Calculated properties

Q: What does r2SCAN give for CoAu₂AlO₄ (R3̄m)?
A: The unit cell volume (hexagonal axes) is 265.0 Å³ and the number of atoms in the cell is 24.

Task: estimate the PBEsol result for Si₃CO₈ (C2).
Answer: unit cell volume 280.9 Å³ and number of formula units Z 2

Q: What does r2SCAN give for VRhPdZn (P4mm)?
A: The unit cell volume is 55.36 Å³, the number of atoms in the cell is 4 and the volume per atom is 13.84 Å³.

Task: estimate the HSE06 result for VMo (Imma).
Answer: unit cell volume (Z = 4) 113.2 Å³

Q: What does MS1 give for Zr₂Ta₂FeCo (P42₁2)?
A: The unit cell volume (Z = 2) is 198.0 Å³.

Q: What does r2SCAN give for perovskite ThTaN₃?
A: The unit cell volume is 66.15 Å³ and the number of formula units Z is 1.

Q: What does r2SCAN give for Sc₃O (P6₃/mcm)?
A: The unit cell volume is 146.6 Å³ and the number of formula units Z is 2.

Task: estimate the SCAN+rVV10 result for SrMnWO₆ (P312).
Answer: unit cell volume (Z = 1) 118.6 Å³